Simulation summary

## MgRuAs (magnesium ruthenium arsenide) (P4/nmm)
PBEsol+DMFT results
γ: 5.523 mJ/(mol K²)

## ordered Hg0.8Cd0.2Se (P3m1)
r2SCAN+rVV10 results
energy above the convex hull: 25 meV atom⁻¹
cohesive energy of the solid: 2.10 eV atom⁻¹
density of states at the Fermi level: 0.005 per eV per atom
unrenormalized Sommerfeld coefficient γ0: 0.024 mJ/(mol K²)
mass per unit volume: 7.52 g/cm^3
SOC-corrected formation energy: -0.333 eV atom⁻¹

## intermetallic MoFeIr2 (I4/mmm)
DFT (r2SCAN) results
energy above the convex hull: 57 meV atom⁻¹
cohesive energy of the solid: 6.37 eV atom⁻¹
density of states at the Fermi level: 0.60 per eV per atom
unrenormalized Sommerfeld coefficient γ0: 5.64 mJ/(mol K²)
mass per unit volume: 15.87 g/cm^3
SOC-corrected formation energy: -0.234 eV atom⁻¹

## Ti4NbN5 (C2/m)
DFT (r2SCAN) results
energy above the convex hull: 42 meV atom⁻¹
cohesive energy of the solid: 6.69 eV atom⁻¹
density of states at the Fermi level: 0.41 per eV per atom
unrenormalized Sommerfeld coefficient γ0: 9.7 mJ/(mol K²)
mass per unit volume: 6.04 g/cm^3

## NiTeSe4 (P-1), lattice parameters set to PtTeSe4 values
PBEsol+DMFT results
γ: 9.534 mJ/(mol K²)

## intermetallic La8CoIrAu2 (P2/m)
DFT (r2SCAN) results
energy above the convex hull: 91 meV atom⁻¹
cohesive energy of the solid: 4.60 eV atom⁻¹
density of states at the Fermi level: 1.12 per eV per atom
unrenormalized Sommerfeld coefficient γ0: 31.6 mJ/(mol K²)
mass per unit volume: 7.66 g/cm^3
SOC-corrected formation energy: -0.435 eV atom⁻¹

## BaPt3Ge2 (barium platinum germanide) (C2/m)
DFT (r2SCAN) results
energy above the convex hull: 69 meV atom⁻¹
cohesive energy of the solid: 5.17 eV atom⁻¹
density of states at the Fermi level: 0.40 per eV per atom
unrenormalized Sommerfeld coefficient γ0: 5.64 mJ/(mol K²)
mass per unit volume: 12.31 g/cm^3
SOC-corrected formation energy: -0.670 eV atom⁻¹

## cubic perovskite BaNbO3
PBEsol+DMFT results
γ: 4.230 mJ/(mol K²)

## Y3HfZr2N6 (yttrium hafnium zirconium nitride) (C2/m)
DFT (r2SCAN) results
energy above the convex hull: 0.0 meV atom⁻¹
cohesive energy of the solid: 6.88 eV atom⁻¹
density of states at the Fermi level: 0.23 per eV per atom
unrenormalized Sommerfeld coefficient γ0: 6.6 mJ/(mol K²)
mass per unit volume: 7.54 g/cm^3
SOC-corrected formation energy: -1.976 eV atom⁻¹

## Pt2Ni3Al5 (P4/mmm), (110) surface, 4.2 Å film
PBEsol+DMFT results
γ: 19.24 mJ/(mol K²)

## W2Si (tungsten silicide) (I4/mcm)
DFT (r2SCAN) results
energy above the convex hull: 21 meV atom⁻¹
cohesive energy of the solid: 7.00 eV atom⁻¹
density of states at the Fermi level: 0.54 per eV per atom
unrenormalized Sommerfeld coefficient γ0: 3.81 mJ/(mol K²)
mass per unit volume: 15.2 g/cm^3
SOC-corrected formation energy: -0.117 eV atom⁻¹

## SrCaMgAs2 (Cmc21)
r2SCAN+rVV10 results
isochoric heat capacity CV at T = 50 K: 38.0 J/(mol K)
isochoric heat capacity CV at T = 100 K: 81.0 J/(mol K)
isochoric heat capacity CV at T = 200 K: 110.0 J/(mol K)
isochoric heat capacity CV at T = 298 K: 117.5 J/(mol K)
isochoric heat capacity CV at T = 600 K: 123.0 J/(mol K)
isochoric heat capacity CV at T = 1000 K: 124.0 J/(mol K)